DFT results

tetragonal Cs2CdSnSe4 [No. 121] was studied in r2SCAN+rVV10, where its mean Bader charge (Cs) equals 0.78 e, its mean Bader charge (Cd) equals 0.79 e, its mean Bader charge (Sn) equals 1.27 e and its mean Bader charge (Se) equals -0.90 e.
Within r2SCAN meta-GGA, monoclinic Ca2TiNbO6(010) [No. 11] (Ca2O2-terminated, with 2 O beneath) is found to have a work function of 1.1 eV.
Within r2SCAN meta-GGA, ZrFeAs2 [P4/nmm] is found to have a Neel temperature of 837 K, a mean field temperature of 1790 K, a Curie Weiss temperature of 1790 K and a magnon bandwidth of 584 meV.
Within r2SCAN meta-GGA, monoclinic In2Ga2SbAs3 [No. 5] is found to have a highest zone-centre vibration of the computed cell of 249.7 cm⁻¹ and an energy of mixing from InGaAs2 and InGaSb2 in the I-42d structure of 16.37 meV/atom.